We ran r2SCAN meta-GGA on monoclinic lanthanum gadolinium sulfide LaGd₃S₆ (space group P2₁/m) and found that its Curie Weiss temperature is -9.1 K.
We ran r2SCAN+U on TlCu2O2 (space group Imma) and found that its Curie Weiss temperature is 19 K.
When orthorhombic calcium gadolinium copper sulfide CaGdCuS₃ (space group Cmcm) is calculated with r2SCAN meta-GGA, the Curie Weiss temperature is -1.8 K.
When monoclinic tungsten fluoride WF₅ (space group C2/c) is calculated with r2SCAN+U+rVV10, the Curie Weiss temperature is 6.6 K.
When monoclinic cesium potassium ruthenium oxide CsKRuO₄ (space group P2₁/m) is calculated with r2SCAN meta-GGA, the Curie Weiss temperature is -12 K.
We ran r2SCAN meta-GGA on spinel FeSc₂S₄ and found that its Curie Weiss temperature is -77 K. In experiments on it, the Curie-Weiss temperature is -45 K (spinel).
We ran r2SCAN meta-GGA on tetragonal barium iron iridium phosphide BaFeIrP₂ (space group I4̄m2) (remark: The state that began with all its spins parallel has lost its moments, and lies 26 meV per spin above this order in r2SCAN, which is far less than parallel spins do in the model. So its spins don't follow the model, and none of these values can be relied on) and found that its Curie Weiss temperature is -982 K.
When MgCr2Ir3 (space group P4/mmm) is calculated with r2SCAN meta-GGA, the Curie Weiss temperature is -860 K.
We ran r2SCAN+U on monoclinic titanium tantalum oxide Ti₃TaO₈ (space group P2) and found that its Curie Weiss temperature is 2.4 K.
We ran r2SCAN+U+rVV10 on monoclinic NiC₄O₄·4H₂O (space group C2/c) and found that its Curie Weiss temperature is -1.3 K.
When cubic lithium indium chromium fluoride LiIn₂CrF₆ (space group Fm3̄m) is calculated with r2SCAN+U, the Curie Weiss temperature is -1.3 K.
When tetragonal calcium manganese germanide CaMnGe (space group P4/nmm) is calculated with r2SCAN meta-GGA, the Curie Weiss temperature is -1880 K.
When SrNi2O4 (space group P21/m) is calculated with r2SCAN+U, the Curie Weiss temperature is 1.8 K.
We ran r2SCAN meta-GGA on triclinic palladium scandium fluoride PdScF₆ (space group P1̄) and found that its Curie Weiss temperature is -14 K.
When bloedite-type Na₂Fe(SO₄)₂·4H₂O is calculated with r2SCAN+U, the Curie Weiss temperature is -0.26 K.
We ran r2SCAN meta-GGA on rhombohedral intermetallic NiIr₃ (space group R3̄m) and found that its Curie Weiss temperature is 225 K.
We ran r2SCAN+rVV10 on Cu(SCN)2 (space group P-1) and found that its Curie Weiss temperature is -121 K.
We ran r2SCAN meta-GGA on triclinic C₁₂H₈MnN₂Se₃Sn (space group P1̄) and found that its Curie Weiss temperature is -141 K.
When Mn2(PO4)F (space group C2/c) is calculated with r2SCAN+U, the Curie Weiss temperature is -37 K. In the lab, it shows a Curie-Weiss temperature of -50 K (Curie-Weiss fit above about 100 K, magnetic susceptibility).
When Zr2CoN (space group Cmcm) is calculated with r2SCAN meta-GGA, the Curie Weiss temperature is 300 K.
We ran r2SCAN+U+rVV10 on Mo2OF8 (space group C2/m) and found that its Curie Weiss temperature is 569 K.
When trigonal GdCu₃(OH)₆Cl₃ (space group P3̄m1) is calculated with r2SCAN+U, the Curie Weiss temperature is -2.8 K.
When orthorhombic ZnFeSiO₄ (space group Cmcm) is calculated with r2SCAN+U, the Curie Weiss temperature is -23 K.
We ran r2SCAN meta-GGA on monoclinic potassium silver indium fluoride KAgInF₆ (space group C2) and found that its Curie Weiss temperature is 1.2 K.